formula	space group	functional	result
Al5SiS4	I4/m	PET-OMAD-S (machine-learned potential)	volume of the conventional unit cell 335.8 Å³; number of atoms in the cell 20
SnSrBaS4	P21/m, no. 11	r2SCAN meta-GGA	unit cell volume 402.8 Å³; number of formula units Z 2
PdCu4	I4/m	r2SCAN meta-GGA	conventional cell volume (10 atoms) 122.0 Å³; volume per atom 12.20 Å³
Ta2Ge	I4/mmm, no. 139	rVV10	unit cell volume (6 atoms) 106.5 Å³
HgTlK2Br5	Cmc21, no. 36	r2SCAN+rVV10	unit cell volume (Z = 4) 1242 Å³
In2Au	P-3m1, no. 164	DFT (PBE)	volume of the conventional unit cell (3 atoms) 72.69 Å³; volume per atom 24.23 Å³
Fe7O10	Cm, no. 8	r2SCAN+U	unit cell volume (34 atoms) 371.6 Å³
SnGeO4	Cmmm	DFT (PBE)	cell volume V 136.0 Å³; number of atoms in the cell 12
Ga4Zn3Co7	R3, no. 146	DFT (PBE)	unit cell volume (hexagonal axes, Z = 3) 520.4 Å³; volume per atom 12.39 Å³
ordered Si0.875Ge0.125	Cm, no. 8	GFN1-xTB (tight binding)	volume of the unit cell (16 atoms) 356.8 Å³
ordered Ta0.25Nb0.75C	Pmmm, no. 47	DFT (PBE)	conventional cell volume (8 atoms) 89.55 Å³
Nb2HfCN2	I4/mmm	PET-OMat-S (machine-learned potential)	unit cell volume 138.0 Å³; number of atoms in the cell 12
Pd2KO3	R-3m, no. 166	DFT (PBE)	unit cell volume (hexagonal axes) 619.9 Å³; number of atoms in the cell 36
ZnAl2S4	Fd-3m	DFT (PBEsol)	unit-cell volume 992.5 Å³; number of atoms in the cell 56
K8I3BrCl4	R-3m, no. 166	r2SCAN+rVV10	unit-cell volume (hexagonal axes) 1697 Å³; number of formula units Z 3; volume per atom 35.36 Å³
Mo2NbS6	Cm, no. 8	r2SCAN+rVV10	unit cell volume 329.3 Å³; number of formula units Z 2; volume per atom 18.29 Å³